Simulation summary

## GdPd (Cmcm)
r2SCANh results
magnetic moment: 7.53 μB/formula unit